{"compound": "AlIrFeTi", "space_group": "#216", "system": "C substituting for Al", "method": "r²SCAN with HSE06 band edges", "zero phonon line (electron capture at charge +1) [eV]": 1.30, "relaxation energy (electron capture at charge +1) [eV]": 0.16, "mean phonon energy (electron capture at charge +1) [meV]": 23, "classical barrier to nonradiative capture (electron capture at charge +1) [eV]": 2.02, "emission peak if radiative (electron capture at charge +1) [eV]": 1.14, "emission width at 300 K (electron capture at charge +1) [eV]": 0.22}
{"compound": "SnBe2GeP4", "space_group": "#82", "system": "Mn substituting for Sn", "method": "r²SCAN with HSE06 band edges", "zero phonon line (electron capture at charge 0) [eV]": 1.07}
{"compound": "antifluorite PtK2Cl6", "system": "Pt vacancy defect", "method": "r²SCAN+rVV10 with HSE06 band edges", "zero phonon line (electron capture at charge +1) [eV]": 1.72, "classical barrier to nonradiative capture (electron capture at charge +1) [eV]": 0.04}
{"compound": "Cu2CdGeSe2S2", "space_group": "Fmm2", "system": "Ni on Cu's site", "method": "r²SCAN with HSE06 band edges", "zero phonon line (hole capture at charge 0) [eV]": 0.69, "relaxation energy (hole capture at charge 0) [eV]": 0.10, "emission peak if radiative (hole capture at charge 0) [eV]": 0.59, "emission width at 300 K (hole capture at charge 0) [eV]": 0.17}
{"compound": "beta-Si3N4", "system": "interstitial Zn atom", "method": "r²SCAN with HSE06 band edges", "zero phonon line (hole capture at charge 0) [eV]": 3.04, "relaxation energy (hole capture at charge 0) [eV]": 0.88, "mean phonon energy (hole capture at charge 0) [meV]": 74, "classical barrier to nonradiative capture (hole capture at charge 0) [eV]": 1.33, "emission peak if radiative (hole capture at charge 0) [eV]": 2.16, "emission width at 300 K (hole capture at charge 0) [eV]": 0.63}
{"compound": "Nb2S9", "space_group": "P-1", "system": "Br on S's site, site 2i at 0.4 0.09 0.21", "method": "r²SCAN+rVV10 with HSE06 band edges", "zero phonon line (electron capture at charge 0) [eV]": 1.35, "relaxation energy (electron capture at charge 0) [eV]": 0.19, "mean phonon energy (electron capture at charge 0) [meV]": 34, "lower bound on the Huang Rhys factor (electron capture at charge 0)": 5.4, "classical barrier to nonradiative capture (electron capture at charge 0) [eV]": 1.84, "emission peak if radiative (electron capture at charge 0) [eV]": 1.17}
{"compound": "Cr2GaRbO8", "space_group": "#12", "system": "antisite Cr on the Ga sublattice", "method": "r²SCAN with HSE06 band edges", "remark": "further charges may be stable", "zero phonon line (electron capture at charge +1) [eV]": 2.41, "relaxation energy (electron capture at charge +1) [eV]": 0.60, "mean phonon energy (electron capture at charge +1) [meV]": 96, "lower bound on the Huang Rhys factor (electron capture at charge +1)": 6.2, "classical barrier to nonradiative capture (electron capture at charge +1) [eV]": 1.38, "emission peak if radiative (electron capture at charge +1) [eV]": 1.81}
{"compound": "Sr2ScSbO6", "space_group": "P21/c", "system": "F on O's site, site 4e at 0.2 0.01 0.26", "method": "r²SCAN with HSE06 band edges", "zero phonon line (hole capture at charge -1) [eV]": 3.95, "relaxation energy (hole capture at charge -1) [eV]": 1.35, "mean phonon energy (hole capture at charge -1) [meV]": 68, "lower bound on the Huang Rhys factor (hole capture at charge -1)": 19.8, "classical barrier to nonradiative capture (hole capture at charge -1) [eV]": 1.25, "emission peak if radiative (hole capture at charge -1) [eV]": 2.60}
{"compound": "karrooite (MgTi2O5)", "space_group": "Cmcm", "system": "interstitial O", "method": "r²SCAN with HSE06 band edges", "remark": "further charges may be stable", "zero phonon line (electron capture at charge +1) [eV]": 3.36, "relaxation energy (electron capture at charge +1) [eV]": 1.61, "mean phonon energy (electron capture at charge +1) [meV]": 73, "lower bound on the Huang Rhys factor (electron capture at charge +1)": 22.1, "emission peak if radiative (electron capture at charge +1) [eV]": 1.75}
{"compound": "BiZnSr2P", "space_group": "#11", "system": "O substituting for Bi", "method": "r²SCAN+rVV10 with HSE06 band edges", "zero phonon line (hole capture at charge -2) [eV]": 0.54, "relaxation energy (hole capture at charge -2) [eV]": 0.31, "mean phonon energy (hole capture at charge -2) [meV]": 24, "lower bound on the Huang Rhys factor (hole capture at charge -2)": 12.8, "classical barrier to nonradiative capture (hole capture at charge -2) [eV]": 0.04}
{"compound": "PdI2O6", "space_group": "#61", "system": "Nd substituting for Pd", "method": "r²SCAN+rVV10 with HSE06 band edges", "remark": "further charges may be stable", "zero phonon line (hole capture at charge 0) [eV]": 2.05, "relaxation energy (hole capture at charge 0) [eV]": 0.54, "mean phonon energy (hole capture at charge 0) [meV]": 68, "lower bound on the Huang Rhys factor (hole capture at charge 0)": 8.0, "classical barrier to nonradiative capture (hole capture at charge 0) [eV]": 1.05, "emission peak if radiative (hole capture at charge 0) [eV]": 1.51}
{"compound": "ceria (CeO2)", "space_group": "#225", "system": "interstitial Ru atom", "method": "DD-RSH-CAM", "zero phonon line (hole capture at charge +2) [eV]": 2.64, "relaxation energy (hole capture at charge +2) [eV]": 0.77, "mean phonon energy (hole capture at charge +2) [meV]": 62, "lower bound on the Huang Rhys factor (hole capture at charge +2)": 12.5, "classical barrier to nonradiative capture (hole capture at charge +2) [eV]": 1.12, "emission peak if radiative (hole capture at charge +2) [eV]": 1.86}
{"compound": "ScBaRbSi3O9", "space_group": "#14", "system": "antisite Rb on the Ba sublattice", "method": "r²SCAN with HSE06 band edges", "remark": "further charges may be stable", "zero phonon line (electron capture at charge 0) [eV]": 4.97, "relaxation energy (electron capture at charge 0) [eV]": 1.52, "mean phonon energy (electron capture at charge 0) [meV]": 75, "lower bound on the Huang Rhys factor (electron capture at charge 0)": 20.2, "classical barrier to nonradiative capture (electron capture at charge 0) [eV]": 1.95, "emission peak if radiative (electron capture at charge 0) [eV]": 3.45}
{"compound": "Cd2SeS", "space_group": "#115", "system": "S vacancy defect", "method": "r²SCAN+rVV10 with HSE06 band edges", "zero phonon line (electron capture at charge +1) [eV]": 1.14, "mean phonon energy (electron capture at charge +1) [meV]": 10, "classical barrier to nonradiative capture (electron capture at charge +1) [eV]": 0.01}
{"compound": "CsCdAsSe3", "space_group": "P21/c", "system": "F on Se's site, site 4e at 0.21 0.11 0.47", "method": "r²SCAN+rVV10 with HSE06 band edges", "remark": "further charges may be stable", "zero phonon line (hole capture at charge -1) [eV]": 1.51, "relaxation energy (hole capture at charge -1) [eV]": 0.69, "mean phonon energy (hole capture at charge -1) [meV]": 17, "lower bound on the Huang Rhys factor (hole capture at charge -1)": 41.1, "classical barrier to nonradiative capture (hole capture at charge -1) [eV]": 0.25, "emission peak if radiative (hole capture at charge -1) [eV]": 0.83}
{"compound": "ZnMg3O4", "space_group": "#215", "system": "N substituting for O", "method": "r²SCAN with HSE06 band edges", "zero phonon line (hole capture at charge -1) [eV]": 2.87, "relaxation energy (hole capture at charge -1) [eV]": 0.81, "mean phonon energy (hole capture at charge -1) [meV]": 62, "lower bound on the Huang Rhys factor (hole capture at charge -1)": 13.0, "classical barrier to nonradiative capture (hole capture at charge -1) [eV]": 1.31, "emission peak if radiative (hole capture at charge -1) [eV]": 2.06}